With MACE-MPA-0 (machine-learned potential), we obtain for ordered Sn0.625Si0.375 [P3m1, no. 156] a unit-cell volume (8 atoms) of 235.4 Å³ and a volume per atom of 29.42 Å³.

Calculations on C2H20CuLi2N6O22P6 [P-1, no. 2] with r2SCAN+U+rVV10 yield a unit-cell volume (Z = 1) of 571.7 Å³.

Calculations on gadolinium vanadate (GdVO4) [I4_1/amd, no. 141] with HSE06 hybrid DFT yield a unit-cell volume (24 atoms) of 329.8 Å³.

Calculations on Cs2KNaOAt2 [Immm, no. 71] with r2SCAN+rVV10 yield a unit-cell volume (Z = 2) of 538.9 Å³ and a volume per atom of 38.49 Å³.

Calculations on BaMg3La2 [P4/mmm] with DFT (PBEsol) yield a unit-cell volume (6 atoms) of 195.6 Å³.

With vdW-DF, we obtain for Ag6PO5Br [F-43m, no. 216] a unit-cell volume of 946.1 Å³ and a number of formula units Z of 4.

With DFT (PBEsol), we obtain for Co2PdAl3 [P4/mmm, no. 123] a unit-cell volume (Z = 1) of 73.28 Å³.

Calculations on CdZrIrNi [F-43m] with HSE06 hybrid DFT yield a unit-cell volume of 260.3 Å³ and a number of atoms in the cell of 16.